{"compound": "Li2CeN2", "space_group": "P-3m1", "method": "r2SCAN", "Li RMS displacement per axis at 298 K [Å]": 0.118, "Ce RMS displacement per axis at 298 K [Å]": 0.065, "N RMS displacement per axis at 298 K [Å]": 0.082}
{"compound": "NbNiGe", "space_group": "Pnma", "method": "r2SCAN", "Nb RMS displacement per axis at 298 K [Å]": 0.065, "Ni RMS displacement per axis at 298 K [Å]": 0.077, "Ge RMS displacement per axis at 298 K [Å]": 0.069}
{"compound": "inverse spinel MgIn2O4", "space_group": "Imma", "method": "r2SCAN", "Mg RMS displacement per axis at 298 K [Å]": 0.076, "In RMS displacement per axis at 298 K [Å]": 0.068, "O RMS displacement per axis at 298 K [Å]": 0.077}
{"compound": "AlVO4", "space_group": "Cmcm", "method": "r2SCAN", "Al RMS displacement per axis at 298 K [Å]": 0.065, "V RMS displacement per axis at 298 K [Å]": 0.058, "O RMS displacement per axis at 298 K [Å]": 0.075}